Computed values

HSE06 gives the La2TiVN5(010) surface (space group Cmc2_1, #36) (a half layer of N termination above N, from the bulk band edges) a surface ionization energy of 5.7 eV.
r²SCAN gives the CuBSeS(010) surface (space group Cc, #9) a surface ionization energy of 5.3 eV.
r2SCAN+rVV10 predicts that the C4H14F2N2O10P2U2(001) surface (space group P-1, #2) (H (out of NHF) termination above NF (out of NHF) and H, from the bulk band edges) has a surface ionization energy of 6.5 eV.
r²SCAN predicts that the Rb2Ge2S5(100) surface (space group C2/c, #15) has a surface ionization energy of 5.7 eV.
r2SCAN+U+rVV10 predicts that the In2Cr3F8(121) surface (space group P-1, #2) (4 F termination above InCr, from the bulk band edges) has a surface ionization energy of 4.7 eV.
r²SCAN predicts that the SrAl4O7(110) surface (space group C2/c, #15) (AlO termination above O, from the bulk band edges) has a surface ionization energy of 6.0 eV.
HSE06 predicts that the Ba2TmNbO6(110) surface (space group Fm-3m, #225) (2 O termination above Ba2TmNbO2, from the bulk band edges) (remark: 4f levels left out) has a surface ionization energy of 6.7 eV.
r2SCAN+rVV10 predicts that the Ba5Bi3O(001) surface (space group I4/mcm, #140) (1.5 Ba (out of 2 Ba) termination above BiO, from the bulk band edges) has a surface ionization energy of 2.6 eV.